DFT-PBE gives Li2Zn2PAs (R3m) (+3.6% biaxial strain in the (0001) plane, other dimensions held) an energy relative to the unstrained structure of 17.57 meV atom⁻¹ and a half-trace of the in-plane stress tensor (compression negative) of 4.449 GPa.
DFT-PBEsol predicts that Rh6SiAsP (I4mm) has an E_f of -0.66 eV/atom.